At the r2SCAN level, B substituting for Ga paired with F substituting for N in alpha-gallium mononitride shows a (0/2+) thermodynamic transition level above the valence band edge of 2.14 eV.
According to r2SCAN with HSE06 band edges, Bi vacancy in Bi3(TeO6)(BO3) [P63] (remark: further charges may be stable) has a (3−/2−) thermodynamic transition level above the valence band edge of 1.37 eV and a (3−/2−) thermodynamic transition level below the conduction band edge of 2.66 eV.
At the r2SCAN+rVV10 with HSE06 band edges level, a native Ba interstitial in rock-salt barium monoselenide (remark: further charges may be stable) shows a (+/2+) thermodynamic transition level above the valence band edge of 2.58 eV and a (+/2+) thermodynamic transition level below the conduction band edge of 0.23 eV.
At the r2SCAN+rVV10 with HSE06 band edges level, Dy on Cd's site in CdZnSe2 [P-4m2] (remark: 4f levels left out) shows a (0/+) thermodynamic transition level above the valence band edge of 1.82 eV and a (0/+) thermodynamic transition level below the conduction band edge of 0.02 eV.
At the HSE06 level, a Si vacancy in SrSi₆N₈ [No. 44] (site 4d at 0 0.37 0.49) shows a (−/+) thermodynamic transition level above the valence band edge of 1.09 eV, a (−/+) thermodynamic transition level below the conduction band edge of 3.37 eV, a (2−/−) thermodynamic transition level above the valence band edge of 1.64 eV, a (2−/−) thermodynamic transition level below the conduction band edge of 2.81 eV, a (3−/2−) thermodynamic transition level above the valence band edge of 2.88 eV and a (3−/2−) thermodynamic transition level below the conduction band edge of 1.58 eV.
At the r2SCAN with HSE06 band edges level, F substituting for S in Cd₃BeS₄ [No. 215] shows a (−/+) thermodynamic transition level above the valence band edge of 1.75 eV and a (−/+) thermodynamic transition level below the conduction band edge of 1.01 eV.
At the r2SCAN level, N substituting for O paired with the H interstitial in rutile germanium(IV) oxide [No. 136] shows a (0/+) thermodynamic transition level above the valence band edge of -0.46 eV.
According to PBE0, N substituting for O paired with the Cu interstitial in alpha-quartz silicon(IV) oxide (remark: the host may rearrange around N_O–Cu_i(-2)) has a (2−/0) thermodynamic transition level above the valence band edge of 7.21 eV.
At the r2SCAN+rVV10 with HSE06 band edges level, Zn on In's site in In2Se3 [Cc] (site 4a at 0.03 0.26 0.5) (remark: further charges may be stable) shows a (−/0) thermodynamic transition level above the valence band edge of 0.23 eV and a (−/0) thermodynamic transition level below the conduction band edge of 1.26 eV.
According to HSE06, N substituting for Se in Cd₃Te₂Se [No. 9] has a (−/0) thermodynamic transition level above the valence band edge of 0.05 eV and a (−/0) thermodynamic transition level below the conduction band edge of 1.42 eV.
According to r2SCAN+rVV10 with HSE06 band edges, Li substituting for Zn in CsTmZnSe₃ [No. 63] (remark: further charges may be stable; 4f levels left out) has a (−/0) thermodynamic transition level above the valence band edge of 0.23 eV and a (−/0) thermodynamic transition level below the conduction band edge of 2.83 eV.
According to r2SCAN, Yb on La's site in amorphous La2Si2O7 (mean over sites) (remark: the same calculation in HSE06 failed its lab check; a learned potential made the glass) has a (0/+) thermodynamic transition level above the valence band edge of 0.11 eV and a (−/0) thermodynamic transition level above the valence band edge of 3.05 eV.